Calculated properties

K4BiNp3O12 (space group #12)
functional: r²SCAN
n-type DOS effective mass: 5.6 m0
conduction-band effective DOS at 300 K: 3.3e+20 per cm³
spacing of the two lowest conduction bands in the spin channel of the CBM: 0.00 eV
valence-band hole effective mass: 13 m0
hole density-of-states effective mass: 8.2 m0
effective density of states at the valence band edge at 300 K: 5.9e+20 per cm³

Pd3Pb2As (space group Cmc21)
functional: r²SCAN
n(As 4s) per atom summed over filled states: 1.6
EF-referenced center of mass of the occupied As 4s partial DOS: -11.64 eV
n(As 4p) per atom summed over filled states: 3.5
EF-referenced center of mass of the occupied As 4p partial DOS: -4.09 eV

HfVAl2 (space group #123)
functional: r²SCAN+SOC
Hf orbital magnetic moment (spin quantization axis along c): -0.016 μB
V orbital magnetic moment (spin quantization axis along c): -0.057 μB
m_orb(V) for M ∥ a: -0.053 μB

Tl2GaAl2N5 (space group #119)
functional: PET-OMat-S+D3(BJ) (machine-learned potential)
average volume per atom: 13.2 Å^3/atom

ZrRhPdCu (space group Pmmm), on the lattice of ZrRhPdAu
functional: HSE06
electronic DOS in a window of about ±0.2 eV centered on the Fermi energy: 0.211 states/eV per atom
mean magnitude of the group velocity on the Fermi surface: 4.060 10⁵ m/s

Sr3BSbO3 (space group #194), Se-on-Sb substitution (SeSb), substitution level 1/6
functional: BEEF-vdW
theoretical widest DOS gap near the Fermi level EF: 2.058 eV
theoretical highest occupied to lowest unoccupied eigenvalue gap: 0.000 eV

SrCaVF6 (space group #163), (10-10) face, top layer Ca (out of CaVF2), then 2 F, VF2 (out of CaVF2) and 2 F, from the bulk band edges
functional: HSE06
surface ionization energy: 3.25 eV

Sr3ZnPtO6 (space group #167), Zn-on-Sr antisite defect (ZnSr), optimal growth conditions for forming the defect
functional: r²SCAN with HSE06 band edges
remark: further charges may be stable
formation energy for EF in the middle of the band gap: 1.64 eV

Li4V2(HPO4)3(PO4) (space group #1)
functional: r²SCAN+U
average volume per atom: 10.1 Å^3/atom

Ba3Pd8Ag (space group #160)
functional: r²SCAN
ε1 at 633 nm: 4.9
imaginary part of the relative permittivity at 633 nm: 17

Cs2U3MoO12 (space group #166)
functional: r²SCAN+U
electric field gradient Vzz at Cs: 0.45 ×10²¹ V/m²
Cs-site field-gradient asymmetry parameter: 0.00
unsigned quadrupole coupling constant (QCC) of Cs: 0.038 MHz
highest-frequency Cs NQR line: 0.008 MHz
electric field gradient Vzz at Mo: 15.6 ×10²¹ V/m²
Mo-site field-gradient asymmetry parameter: 0.00

Pb3Sn2CdTe6 (space group #12)
functional: PBEsol
average volume per atom: 31.3 Å^3/atom

La2Ni2Zn (space group #71)
functional: r²SCAN+rVV10
average volume per atom: 20.0 Å^3/atom

Cs3PdF6 (space group #128)
functional: r²SCAN
effective mass of electrons: 3.70 m0

Al2In2PAsSb2 (space group #8)
functional: BEEF-vdW
wavenumber of the lowest-lying optical phonon at the Brillouin zone centre (negative if imaginary): 36.74 1/cm

MgCdZn2S4 (space group #160)
functional: r²SCAN
hole effective mass (harmonic mean over directions): 0.543 m0

Sr5CaZn6 (space group #65)
functional: r²SCAN
Ca–Zn nearest-neighbor distance: 3.24 angstrom
Sr–Zn nearest-neighbor distance: 3.27 angstrom

petedunnite (CaZnSi2O6) (space group #15), Li-on-Zn substitution (LiZn), optimal growth conditions for forming the defect
functional: r²SCAN with HSE06 band edges
remark: further charges may be stable
formation energy at the VBM for charge state 0: 1.87 eV
formation energy at the VBM for charge state -1: 3.19 eV

Ca2Ni4Ge3Si (space group #115)
functional: r²SCAN
density of electronic states at εF: 0.50 per eV per atom

NiTi2Te4 (space group #12), (101) face
functional: r²SCAN
surface energy: 0.29 J/m²

YRu6P4 (space group #187)
functional: r²SCAN
plasma frequency ωp: 3.13 eV
root-mean-square Fermi velocity: 3.71 ×10⁵ m/s
ρλ: 20.1 ×10⁻¹⁶ Ω m²
minimum unscreened plasma frequency: 2.38 eV
max. plasma freq.: 4.24 eV
product of bulk resistivity and mean free path (ρ0λ) along the optimal axis: 10.6 ×10⁻¹⁶ Ω m²

CaAu6Zn6 (space group #12), Ga-on-Zn substitution (GaZn) (site 2 of 2), substitution level 1/12
functional: HSE06
energy of substitution: 0.13 eV

Rb2TlRhBr6 (space group #225)
functional: r²SCAN+rVV10 shifted to the HSE06 gap
RI (long-wavelength limit): 2.41
electronic contribution to the dielectric constant: 5.83
589 nm refractive index: 3.49
direct absorption edge (α = 1 μm⁻¹): 1.97 eV
theoretical excess of the optical onset over the energy gap: 0.01 eV
direct absorption edge (α = 10 μm⁻¹): 2.06 eV

Gd3RuO7 (space group #63)
functional: r²SCAN
effective mass of electrons: 8.10 m0